First-principles data

orthorhombic BaCaGa4O8 [Imm2, orthorhombic]
functional: DFT-r2SCAN
vibrational entropy (50 K): 25 J/(mol K)
vibrational entropy (100 K): 87 J/(mol K)
vibrational entropy (200 K): 206 J/(mol K)
vibrational entropy (298 K): 304 J/(mol K)
vibrational entropy (600 K): 514 J/(mol K)
vibrational entropy (1000 K): 683 J/(mol K)

cubic Ru3Sn7 [Im-3m, cubic]
functional: DFT-r2SCAN
isochoric heat capacity (50 K): 92 J/(mol K)
isochoric heat capacity (100 K): 181 J/(mol K)
isochoric heat capacity (200 K): 228 J/(mol K)
isochoric heat capacity (298 K): 240 J/(mol K)
isochoric heat capacity (600 K): 247 J/(mol K)
isochoric heat capacity (1000 K): 249 J/(mol K)

monoclinic Y2Au4Zn [C2/m, monoclinic]
functional: DFT-r2SCAN
energy above hull: 88 meV/atom
cohesive energy: 4.07 eV/atom
states at Fermi level: 0.41 per eV per atom
unenhanced Sommerfeld coefficient: 6.86 mJ/(mol K²)
density: 11.84 g/cm³
formation energy with spin-orbit coupling: -0.734 eV/atom

monoclinic K3Cr2VTe6 [C2/m, monoclinic]
functional: r2SCAN+rVV10
energy above hull: 4 meV/atom
cohesive energy: 3.33 eV/atom
states at Fermi level: 0.22 per eV per atom
unenhanced Sommerfeld coefficient: 6.1 mJ/(mol K²)
density: 4.93 g/cm³
formation energy with spin-orbit coupling: -0.807 eV/atom

orthorhombic HfZr5VSb2 [Amm2, orthorhombic]
functional: PBEsol+DMFT
electronic heat capacity coefficient γ: 16.425 mJ/(mol K²)

rhombohedral BaIrRh2In4 [R-3m, rhombohedral], +4.5% (11-20) biaxial strain
functional: PBEsol+DMFT
electronic heat capacity coefficient γ: 11.544 mJ/(mol K²)

rhombohedral Ni4Ga3Ge [R3, rhombohedral]
functional: r2SCAN, harmonic
ratio of the lowest phonon gap's upper edge to its lower (1 if there is no gap) by r2SCAN: 1
zero-point energy by r2SCAN: 33.2 meV per atom
vibrational entropy at 298 K by r2SCAN: 248.0 J/(mol K)

Ti4CoCu [P4/mmm], -1% biaxial strain in the (110) plane
functional: PBEsol+DMFT
electronic heat capacity coefficient γ: 13.236 mJ/(mol K²)

tetragonal BaSr2CaNi [P4/mmm, tetragonal]
functional: DFT-r2SCAN
energy above hull: 93 meV/atom
cohesive energy: 2.43 eV/atom
states at Fermi level: 0.68 per eV per atom
unenhanced Sommerfeld coefficient: 8.00 mJ/(mol K²)
density: 3.21 g/cm³

orthorhombic Y2Ni7P4 [Pmn21, orthorhombic]
functional: DFT-r2SCAN
energy above hull: 0.0 meV/atom
cohesive energy: 5.12 eV/atom
states at Fermi level: 0.54 per eV per atom
unenhanced Sommerfeld coefficient: 16.5 mJ/(mol K²)
density: 6.92 g/cm³

orthorhombic Ti3B3N [Cmcm, orthorhombic]
functional: DFT-r2SCAN
energy above hull: 20 meV/atom
cohesive energy: 6.64 eV/atom
states at Fermi level: 0.28 per eV per atom
unenhanced Sommerfeld coefficient: 4.55 mJ/(mol K²)
density: 4.79 g/cm³

triclinic C10H20CaN2O8S2 [P-1, triclinic]
functional: r2SCAN+rVV10
vibrational entropy (50 K): 52 J/(mol K)
vibrational entropy (100 K): 150 J/(mol K)
vibrational entropy (200 K): 322 J/(mol K)
vibrational entropy (298 K): 469 J/(mol K)
vibrational entropy (600 K): 843 J/(mol K)
vibrational entropy (1000 K): 1221 J/(mol K)

orthorhombic Nb5Ga [Cmmm, orthorhombic]
functional: DFT-r2SCAN
energy above hull: 38 meV/atom
cohesive energy: 5.98 eV/atom
states at Fermi level: 0.85 per eV per atom
unenhanced Sommerfeld coefficient: 11.94 mJ/(mol K²)
density: 8.46 g/cm³

A15 Nb3Te
functional: PBEsol+DMFT
electronic heat capacity coefficient γ: 5.608 mJ/(mol K²)

tetragonal ScPdPt6 [P4/mmm, tetragonal]
functional: DFT-r2SCAN
energy above hull: 5 meV/atom
cohesive energy: 5.85 eV/atom
states at Fermi level: 1.03 per eV per atom
unenhanced Sommerfeld coefficient: 19.36 mJ/(mol K²)
density: 17.73 g/cm³
formation energy with spin-orbit coupling: -0.553 eV/atom

rhombohedral Sr2Pt7 [R-3m, rhombohedral]
functional: DFT-r2SCAN
energy above hull: 0.0 meV/atom
cohesive energy: 5.54 eV/atom
states at Fermi level: 0.45 per eV per atom
unenhanced Sommerfeld coefficient: 9.63 mJ/(mol K²)
density: 14.9 g/cm³
formation energy with spin-orbit coupling: -0.692 eV/atom